{"formula": "Zr2Ti6N8Te", "sg": "Cmmm", "xc": "DFT (r2SCAN)", "volume of the conventional unit cell [Å³]": 460.0, "number of formula units Z": 2}
{"formula": "La2Pt3Sn5", "sg": "Cmc21", "xc": "DFT (r2SCAN)", "volume of the conventional unit cell [Å³]": 922.0, "number of formula units Z": 4}
{"formula": "CaMg7Ag5", "sg": "Imm2, no. 44", "xc": "DFT (r2SCAN)", "volume of the conventional unit cell (Z = 2) [Å³]": 534.6, "volume per atom [Å³]": 20.56}
{"formula": "P2OS2", "sg": "C2/m, no. 12", "xc": "rev-vdW-DF2", "volume of the conventional unit cell [Å³]": 341.9, "number of atoms in the cell": 20}
{"formula": "HfTe5", "sg": "Cmcm", "xc": "rVV10", "volume of the conventional unit cell (24 atoms) [Å³]": 830.5}
{"formula": "SnGeO4", "sg": "Cmmm, no. 65", "xc": "SevenNet-0 (machine-learned potential)", "volume of the conventional unit cell [Å³]": 133.8, "number of formula units Z": 2, "volume per atom [Å³]": 11.15}
{"formula": "YRhIrSi2", "sg": "I-4m2, no. 119", "xc": "DFT (r2SCAN)", "volume of the conventional unit cell [Å³]": 163.2, "number of atoms in the cell": 10}
{"formula": "germanium carbide", "sg": "R3m, no. 160", "xc": "PET-OMat-S (machine-learned potential)", "volume of the conventional unit cell (hexagonal axes, 54 atoms) [Å³]": 658.9, "volume per atom [Å³]": 12.20}